1. NaCl-type BaTe, at 600 K: r2SCAN+rVV10 phonon frequency below which 50% of the heat is carried 53 cm⁻¹, phonon frequency below which 90% of the heat is carried 85 cm⁻¹